DFT results

Formula  Symmetry  System  Functional  Result
Ga7AlTeSe7  P3m1  -  DD-RSH-CAM  calculated band gap 1.74 eV
O₆Sn₂Ti  P4₂/mnm  -  r2SCAN meta-GGA  volume per atom 11.5 Å³/atom
TiSiC2  P-4m2  -2% uniaxial strain along [001]  MACE-MPA-0 (machine-learned potential)  volume per atom 11.8 Å³/atom
Al₂Ni₂Si  P3̄m1  -  r2SCAN meta-GGA  calculated band gap 0.00 eV